{"compound": "TiBiBO5", "space_group": "P21/c, #14", "method": "DFT-r2SCAN", "ΔE_f [eV atom⁻¹]": -2.45}
{"compound": "K2AuSb", "space_group": "Cmcm", "method": "DFT-PBE", "ΔE_f [eV atom⁻¹]": -0.52}
{"compound": "YGeTe4", "space_group": "Cmcm", "method": "r²SCAN+D4", "ΔE_f [eV atom⁻¹]": -0.69}
{"compound": "ZrSrN2", "space_group": "R-3m, #166", "method": "DFT-r2SCAN", "ΔE_f [eV atom⁻¹]": -1.56}